First-principles data

Q: What does r²SCAN give for SrAg₃Au₉ (C2/m, No. 12)?
A: The ε″ (interband, 0.5 eV) is 94, the ε″ (interband, 0.75 eV) is 76, the ε″ (interband, 1 eV) is 44, the ε″ (interband, 1.25 eV) is 25, the ε″ (interband, 1.5 eV) is 17 and the ε″ (interband, 2 eV) is 8.6.

Q: What does r²SCAN give for CaHfNi₂Al₄ (Amm2, No. 38)?
A: The ε″ (interband, 0.5 eV) is 57, the ε″ (interband, 0.75 eV) is 32, the ε″ (interband, 1 eV) is 24, the ε″ (interband, 1.25 eV) is 34, the ε″ (interband, 1.5 eV) is 25 and the ε″ (interband, 2 eV) is 22.

Q: What does r²SCAN give for LiPdPt6 (Fm-3m)?
A: The ε″ (interband, 0.5 eV) is 145, the ε″ (interband, 0.75 eV) is 71, the ε″ (interband, 1 eV) is 51, the ε″ (interband, 1.25 eV) is 39, the ε″ (interband, 1.5 eV) is 30 and the ε″ (interband, 2 eV) is 20.

Task: estimate the r²SCAN result for NbW4Ir5 (P4/mmm).
Answer: ε″ (interband, 3 eV) 24 and ε″ (interband, 5 eV) 15

Q: What does r2SCAN+rVV10 give for CsTl2ZrBr8 (P2/m)?
A: The ε″ (interband, 3 eV) is 0.86 and the ε″ (interband, 5 eV) is 1.9.

Q: What does r²SCAN give for LaCuSiN (P4/nmm, No. 129)?
A: The ε″ (interband, 3 eV) is 9.3 and the ε″ (interband, 5 eV) is 7.1.

Task: estimate the r²SCAN result for SrCu₂GaAl (Imm2, No. 44).
Answer: ε″ (interband, 3 eV) 7.7 and ε″ (interband, 5 eV) 5.2

Task: estimate the r²SCAN result for La2Pd3PtP4 (P-4m2).
Answer: ε″ (interband, 3 eV) 12 and ε″ (interband, 5 eV) 7.7

Task: estimate the r2SCAN+rVV10 result for ordered YTe₀.₂₅Se₀.₇₅ (P6₃/mmc, No. 194).
Answer: ε″ (interband, 0.5 eV) 100, ε″ (interband, 0.75 eV) 43, ε″ (interband, 1 eV) 23, ε″ (interband, 1.25 eV) 27, ε″ (interband, 1.5 eV) 16 and ε″ (interband, 2 eV) 3.9

Task: estimate the r²SCAN result for ScZrSe₂ (Imm2, No. 44).
Answer: ε″ (interband, 3 eV) 8.3 and ε″ (interband, 5 eV) 9.4

Task: estimate the r²SCAN result for BaPdZrS3 (P21/m).
Answer: ε″ (interband, 3 eV) 6.3 and ε″ (interband, 5 eV) 6.7

Q: What does r²SCAN give for Ti5Si2Te2 (Cmce)?
A: The ε″ (interband, 3 eV) is 11 and the ε″ (interband, 5 eV) is 11.

Q: What does r²SCAN give for WCrMnGa (F4̄3m, No. 216)?
A: The ε″ (interband, 0.5 eV) is 30, the ε″ (interband, 0.75 eV) is 12, the ε″ (interband, 1 eV) is 13, the ε″ (interband, 1.25 eV) is 12, the ε″ (interband, 1.5 eV) is 18 and the ε″ (interband, 2 eV) is 24.

Task: estimate the r²SCAN result for YFeRh4Ga2 (P4/mmm).
Answer: ε″ (interband, 0.5 eV) 23, ε″ (interband, 0.75 eV) 30, ε″ (interband, 1 eV) 34, ε″ (interband, 1.25 eV) 30, ε″ (interband, 1.5 eV) 26 and ε″ (interband, 2 eV) 24

Task: estimate the r²SCAN result for NbFe₄Ni (F4̄3m, No. 216).
Answer: ε″ (interband, 3 eV) 16 and ε″ (interband, 5 eV) 9.0

Task: estimate the r²SCAN result for Sc2RuGa8 (P4/mmm).
Answer: ε″ (interband, 3 eV) 17 and ε″ (interband, 5 eV) 8.7

Task: estimate the r2SCAN+rVV10 result for ZnBi (P6₃/mmc, No. 194).
Answer: ε″ (interband, 0.5 eV) 82, ε″ (interband, 0.75 eV) 25, ε″ (interband, 1 eV) 14, ε″ (interband, 1.25 eV) 24, ε″ (interband, 1.5 eV) 28 and ε″ (interband, 2 eV) 20

Task: estimate the r²SCAN result for Mg₃Rh₃Sb (R3̄m, No. 166).
Answer: ε″ (interband, 0.5 eV) 34, ε″ (interband, 0.75 eV) 30, ε″ (interband, 1 eV) 28, ε″ (interband, 1.25 eV) 38, ε″ (interband, 1.5 eV) 25 and ε″ (interband, 2 eV) 22

Q: What does r²SCAN give for VRuRh₆ (P4/mmm, No. 123)?
A: The ε″ (interband, 0.5 eV) is 157, the ε″ (interband, 0.75 eV) is 134, the ε″ (interband, 1 eV) is 90, the ε″ (interband, 1.25 eV) is 67, the ε″ (interband, 1.5 eV) is 63 and the ε″ (interband, 2 eV) is 48.

Task: estimate the r²SCAN result for LaAgAs₂ (Fmm2, No. 42).
Answer: ε″ (interband, 3 eV) 17 and ε″ (interband, 5 eV) 9.2

Q: What does r²SCAN give for CaYNi₂Ge₄ (Amm2, No. 38)?
A: The ε″ (interband, 3 eV) is 13 and the ε″ (interband, 5 eV) is 9.5.

Q: What does r²SCAN give for SrMg₅Sn₃ (Cmcm, No. 63)?
A: The ε″ (interband, 3 eV) is 24 and the ε″ (interband, 5 eV) is 3.6.

Q: What does r²SCAN give for CoNiIrGa (F4̄3m, No. 216)?
A: The ε″ (interband, 3 eV) is 15 and the ε″ (interband, 5 eV) is 7.2.

Task: estimate the r²SCAN result for Sc₄MgIr₅ (P4/mmm, No. 123).
Answer: ε″ (interband, 0.5 eV) 49, ε″ (interband, 0.75 eV) 53, ε″ (interband, 1 eV) 59, ε″ (interband, 1.25 eV) 34, ε″ (interband, 1.5 eV) 25 and ε″ (interband, 2 eV) 13

Q: What does r²SCAN give for Ti₄SnC₂S (P6̄m2, No. 187)?
A: The ε″ (interband, 3 eV) is 12 and the ε″ (interband, 5 eV) is 12.

Q: What does r²SCAN give for Sr₂Pt₆GaB (R3̄m, No. 166)?
A: The ε″ (interband, 0.5 eV) is 33, the ε″ (interband, 0.75 eV) is 17, the ε″ (interband, 1 eV) is 16, the ε″ (interband, 1.25 eV) is 26, the ε″ (interband, 1.5 eV) is 30 and the ε″ (interband, 2 eV) is 22.

Task: estimate the r²SCAN result for Sr₄Au₃In (Pmm2, No. 25).
Answer: ε″ (interband, 3 eV) 5.5 and ε″ (interband, 5 eV) 4.2

Task: estimate the r²SCAN result for Heusler Ni₂MnSn.
Answer: ε″ (interband, 3 eV) 13 and ε″ (interband, 5 eV) 6.7

Task: estimate the r2SCAN+rVV10 result for AuGe₃Te₄ (Amm2, No. 38).
Answer: ε″ (interband, 0.5 eV) 38, ε″ (interband, 0.75 eV) 82, ε″ (interband, 1 eV) 98, ε″ (interband, 1.25 eV) 68, ε″ (interband, 1.5 eV) 54 and ε″ (interband, 2 eV) 35

Task: estimate the r²SCAN result for MgNi₂As₂ (C2/m, No. 12).
Answer: ε″ (interband, 0.5 eV) 40, ε″ (interband, 0.75 eV) 33, ε″ (interband, 1 eV) 21, ε″ (interband, 1.25 eV) 18, ε″ (interband, 1.5 eV) 16 and ε″ (interband, 2 eV) 16

Task: estimate the r²SCAN result for Ti₃Nb₄Mo₂ (C2/m, No. 12).
Answer: ε″ (interband, 3 eV) 19 and ε″ (interband, 5 eV) 14

Task: estimate the r²SCAN result for VWCrMn (F4̄3m, No. 216).
Answer: ε″ (interband, 3 eV) 28 and ε″ (interband, 5 eV) 17